Computed values

| Formula | Space group | System | Method | Isomer shift (IS) at the Sb site relative to InSb [mm/s] | Electric quadrupole interaction parameter eQV_zz for antimony [mm/s] | Principal component of the electric field gradient at the antimony site [×10²¹ V/m²] | Asymmetry parameter η of the Sb EFG tensor |
|---|---|---|---|---|---|---|---|
| CrSb2Zr5 | I4/mcm | antimony-121 Mössbauer spectra | r2SCAN | 2.08 | 5.55 | -12.7 | 0.97 |
| Br6SbY | C2 | antimony-121 Mössbauer spectra | r2SCAN+rVV10 | -9.75 | 0.17 | -0.38 | 0.35 |
| O12SbSe4V | P2_1/c | antimony-121 Mössbauer spectra | r2SCAN | 8.07 | 2.22 | -5.07 | 0.30 |
| Fe2Pd8Sb | C2/m | antimony-121 Mössbauer spectra | r2SCAN | 1.34 | 4.12 | -9.40 | 0.19 |
| Ba3CaSb2O9 | P-3m1 | 121Sb Mössbauer spectrum | r2SCAN | 7.71 | -3.04 | 6.94 | 0.00 |
| SbTi6Zn | P-6m2 | antimony-121 Mössbauer spectra | r2SCAN | 3.00 | 0.04 | -0.088 | 0.42 |
| Bi2Na3S6Sb | C2/m | antimony-121 Mössbauer spectra | r2SCAN | -9.20 | -0.60 | 1.38 | 0.48 |
| NbO4Sb | Pnna | antimony-121 Mössbauer spectra | r2SCAN | -5.43 | 14.82 | -33.8 | 0.39 |
| Ga2SbTi5 | I4/mcm | antimony-121 Mössbauer spectra | r2SCAN | 2.43 | -1.67 | 3.81 | 0.17 |